Computed values

r²SCAN+U run on orthorhombic K2PbNiF6 (#59) finished: unit cell volume = 336.4 Å³, number of formula units Z = 2
r²SCAN+rVV10 run on hexagonal RbScSe2 (#194) finished: unit cell volume = 216.6 Å³, number of atoms in the cell = 8
DFT-PBEsol run on Lu2IrNi (Fm-3m) finished: unit cell volume = 285.0 Å³, number of formula units Z = 4
rVV10 run on triclinic NiCO5 (#1) finished: unit cell volume (7 atoms) = 78.30 Å³
DFT-PBEsol run on cubic MnCdAl4O8 (#216) finished: unit cell volume = 571.1 Å³, number of formula units Z = 4, volume per atom = 10.20 Å³
r²SCAN+rVV10 run on monoclinic ordered Sr0.5Ca0.5SbAs (#6) finished: unit cell volume = 163.1 Å³, number of atoms in the cell = 6, volume per atom = 27.18 Å³
DFT-PBEsol run on cubic silver thiophosphate (#215) finished: unit cell volume (Z = 1) = 167.1 Å³
r²SCAN+rVV10 run on tetragonal Y4PTe3 (#139) finished: unit cell volume = 440.5 Å³, number of atoms in the cell = 16
SCAN run on zincblende cadmium selenide finished: unit cell volume (8 atoms) = 228.8 Å³
SCAN+rVV10 run on rhombohedral KBiSSe (#160) finished: unit cell volume (hexagonal axes, 12 atoms) = 340.3 Å³
r²SCAN+rVV10 run on monoclinic Li3PbI5 (#8) finished: unit cell volume (Z = 2) = 587.0 Å³, volume per atom = 32.61 Å³
rev-vdW-DF2 run on monoclinic ordered SnTe1.5S0.5 (#8) finished: unit cell volume = 704.4 Å³, number of atoms in the cell = 24
N12 run on orthorhombic Sc4CuRuAg4 (#65) finished: unit cell volume (20 atoms) = 351.5 Å³
DFT-r2SCAN run on tetragonal BaSr2La (#123) finished: unit cell volume = 210.3 Å³, number of formula units Z = 1
DFT-PBE run on tetragonal LiBSe2 (#122) finished: unit cell volume (Z = 4) = 288.5 Å³
PET-OMat-S (machine-learned potential) run on DyFe3B2 (P6/mmm) finished: unit cell volume (Z = 1) = 67.43 Å³